DFT results

We ran r2SCAN meta-GGA on niobium ruthenium bismuth arsenide (Nb2Ru2BiAs) [Pm] and found that its unit cell volume is 456.5 Å³ and its number of atoms in the cell is 24.

When protactinium uranium oxide (Pa3UO8) [R-3m] is calculated with r2SCAN meta-GGA, the unit cell volume (hexagonal axes, 36 atoms) is 491.0 Å³.

We ran PET-MAD-S 1.6+D3(BJ) (machine-learned potential) on TaNO [C2/m] and found that its unit-cell volume is 320.1 Å³ and its number of atoms in the cell is 24.

When ScI3 [R-3] is calculated with r2SCAN+D3(BJ)-ATM+SOC, the cell volume (hexagonal axes, 24 atoms) is 927.0 Å³.

We ran r2SCAN meta-GGA on strontium hafnium niobium oxide (Sr2HfNbO6) [P4/mmm] and found that its volume of the unit cell is 135.1 Å³, its number of formula units Z is 1 and its volume per atom is 13.51 Å³.

We ran DFT (PBEsol) on rubidium lithium cadmium fluoride (RbLiCdF6) [P312] and found that its unit cell volume (9 atoms) is 152.0 Å³.

We ran DFT (PBEsol) on Na3ScF6 [P21/c] and found that its cell volume is 262.5 Å³, its number of formula units Z is 2 and its volume per atom is 13.12 Å³.

We ran r2SCAN meta-GGA on RbYTl2I6 [R3] and found that its unit cell volume (hexagonal axes) is 1466 Å³, its number of atoms in the cell is 30 and its volume per atom is 48.87 Å³.

When intermetallic Cu3Ga [Fm-3m] is calculated with DFT (PBEsol), the unit cell volume is 195.1 Å³ and the number of atoms in the cell is 16.

When La2SeSF2 [Imm2] is calculated with PET-MAD-S 1.6 (machine-learned potential), the unit cell volume is 247.5 Å³ and the number of atoms in the cell is 12.

When lanthanum europium cobalt oxide (LaEuCo2O6) [Pmn21] is calculated with r2SCAN meta-GGA, the unit cell volume (20 atoms) is 217.2 Å³ and the volume per atom is 10.86 Å³.

When zirconium zinc carbide (Zr2ZnC) [P63/mmc] is calculated with DFT (PBEsol), the unit cell volume is 132.6 Å³, the number of formula units Z is 2 and the volume per atom is 16.58 Å³.

We ran MACE-MPA-0 (machine-learned potential) on LaIrSbO6 [P312] and found that its unit cell volume (9 atoms) is 127.7 Å³.

When V2FeO3F3 [P21] is calculated with PBE+U, the unit cell volume (Z = 2) is 209.9 Å³.

When cesium lithium tungsten oxide (CsLiWO4) [C2221] is calculated with r2SCAN meta-GGA, the unit-cell volume (28 atoms) is 588.0 Å³.

When titanium cobalt germanide (TiCo6Ge6) [P6/mmm] is calculated with r2SCAN meta-GGA, the unit cell volume (13 atoms) is 163.5 Å³.

We ran r2SCAN+rVV10 on X2-Y2SiO5 [C2/c] and found that its conventional cell volume is 846.1 Å³, its number of atoms in the cell is 64 and its volume per atom is 13.22 Å³.

We ran MACE-MPA-0 (machine-learned potential) on InGaScAlO6 [Cm] and found that its cell volume V is 243.7 Å³, its number of atoms in the cell is 20 and its volume per atom is 12.18 Å³.

We ran r2SCAN+D4 on Sb3AsTe6 [Cm] and found that its conventional cell volume is 640.2 Å³, its number of atoms in the cell is 20 and its volume per atom is 32.01 Å³.

We ran PET-OMat-S (machine-learned potential) on Sc8CoAu5Cu2 [I4/mmm] and found that its volume of the unit cell (32 atoms) is 595.0 Å³.

We ran PET-OMat-S (machine-learned potential) on ScBC [P63/mmc] and found that its unit cell volume is 54.03 Å³ and its number of atoms in the cell is 6.

We ran PET-OMAD-S (machine-learned potential) on indium aluminum phosphide (In2Al5P7) [R3m] and found that its cell volume V (hexagonal axes) is 915.2 Å³, its number of atoms in the cell is 42 and its volume per atom is 21.79 Å³.

We ran DFT (PBE) on scandium iron phosphide (ScFe4P2) [P42/mnm] and found that its volume of the conventional unit cell is 170.4 Å³, its number of atoms in the cell is 14 and its volume per atom is 12.17 Å³.

We ran r2SCAN+rVV10 on KLaNb6Cl18 [R3] and found that its cell volume (hexagonal axes, Z = 3) is 1928 Å³ and its volume per atom is 24.72 Å³.